Simulation summary

Q: What does derived from AMSET without the carriers' screening of phonons (r2SCAN's bands fitted to HSE06's, with spin-orbit coupling), and from the phonons' Boltzmann equation (r2SCAN) give for Zn2Si2SbAs3 (space group C2)?
A: The peak p-type ZT at 600 K with the lattice thermal conductivity scaled from 300 K is 0.24.

Task: estimate the derived from AMSET without the carriers' screening of phonons (r2SCAN's bands fitted to HSE06's, with spin-orbit coupling), and from the phonons' Boltzmann equation (r2SCAN) result for CuZn$_{2}$Au$_{3}$Si$_{2}$Te$_{8}$ (space group P$\bar{4}$, No. 81).
Answer: peak p-type ZT at 600 K with the lattice thermal conductivity scaled from 300 K 1.79

Q: What does derived from AMSET without the carriers' screening of phonons (r2SCAN's bands fitted to HSE06's, with spin-orbit coupling), and from the phonons' Boltzmann equation (r2SCAN+rVV10) give for wurtzite CdSe?
A: The peak p-type ZT at 600 K with the lattice thermal conductivity scaled from 300 K is 0.219.

Q: What does derived from AMSET without the carriers' screening of phonons (r2SCAN's bands fitted to HSE06's, with spin-orbit coupling), and from the phonons' Boltzmann equation (r2SCAN) give for ZnIn$_{2}$GeN$_{4}$ (space group I$\bar{4}$2m, No. 121)?
A: The peak p-type ZT at 600 K with the lattice thermal conductivity scaled from 300 K is 0.060.

Task: estimate the derived from AMSET without the carriers' screening of phonons (r2SCAN's bands fitted to HSE06's, with spin-orbit coupling), and from the phonons' Boltzmann equation (r2SCAN+rVV10) result for LaCuTeS (space group P2$_{1}$/c, No. 14).
Answer: peak p-type ZT at 600 K with the lattice thermal conductivity scaled from 300 K 0.293